orthorhombic Ra₃Ti₂O₇ (Fmm2, no. 42) by HSE06 hybrid DFT -> volume of the unit cell (48 atoms) 738.7 Å³, volume per atom 15.39 Å³
hexagonal Be₂TaVGa₂ (P6̄m2, no. 187) by MACE-MPA-0 (machine-learned potential) -> volume of the unit cell (6 atoms) 76.39 Å³
triclinic TiRu₃O₆ (P1̄, no. 2) by r2SCAN+U -> volume of the unit cell 868.8 Å³, number of atoms in the cell 80
monoclinic carbon tet (CCl₄) (C2/c, no. 15) by r2SCAN+rVV10+SOC -> volume of the unit cell (20 atoms) 483.8 Å³
tetragonal MgY₃Si₂ (P4/mmm, no. 123) by DFT (PBEsol) -> volume of the unit cell 136.0 Å³, number of atoms in the cell 6
YNbAl4 (F-43m) by r2SCAN meta-GGA -> volume of the unit cell 428.2 Å³, number of formula units Z 4
orthorhombic CoCdB₂ (Amm2, no. 38) by DFT (PBE) -> volume of the unit cell (Z = 2) 88.76 Å³
monoclinic Al₃SbI₆ (Cm, no. 8) by r2SCAN+rVV10 -> volume of the unit cell 759.8 Å³, number of formula units Z 2
cubic CsLiF₂ (Fd3̄m, no. 227) by r2SCAN meta-GGA -> volume of the unit cell 565.1 Å³, number of atoms in the cell 32
monoclinic ScTaFeGe₂ (C2/m, no. 12) by HSE06 hybrid DFT -> volume of the unit cell 311.7 Å³, number of atoms in the cell 20
MoN (Pnma) by SevenNet-0 (machine-learned potential) -> volume of the unit cell (Z = 4) 82.04 Å³
KPtAg (P4/mmm) by r2SCAN meta-GGA -> volume of the unit cell (Z = 1) 102.5 Å³
Sn3Si3N8 (R-3m) by HISS+SOC -> volume of the unit cell (hexagonal axes) 431.9 Å³, number of formula units Z 3
tetragonal CuAuAl₄ (P4/mmm, no. 123) by r2SCAN meta-GGA -> volume of the unit cell 101.5 Å³, number of atoms in the cell 6
BaSrCaS3 (C2/m) by rev-vdW-DF2 -> volume of the unit cell (24 atoms) 662.8 Å³
tetragonal CuAl₈ (I4/mmm, no. 139) by DFT (PBEsol) -> volume of the unit cell (Z = 2) 280.4 Å³